compound; space group; system; method; result
IrAl3; No. 194; -4.5% biaxial strain in the (0001) plane, other dimensions held; DFT (PBEsol); "density of states within about 0.2 eV of the Fermi level 0.234 states/eV per atom; energy relative to the unstrained cell 98.74 meV/atom; mean in-plane stress, positive in tension -25.82 GPa"
ThBiSb; No. 129; -; PBEsol with the coupling to phonons; Sommerfeld coefficient γ 3.19 mJ/(mol K²)
Lu3Ir2; R-3; -; r2SCAN meta-GGA; "density 13.87 g/cm³; energy above competing phases 36 meV/atom; cohesive energy 6.36 eV/atom; states at Fermi level 0.42 per eV per atom"
TaVC2; No. 164; -; DFT (PBEsol); "elastic constant C13 208.5 GPa; elastic constant C33 652.5 GPa; elastic constant C44 172.3 GPa; Drude plasma energy (mean over directions) 4.353 eV; Drude plasma energy (in the basal plane) 4.020 eV; Drude plasma energy (along c) 4.954 eV"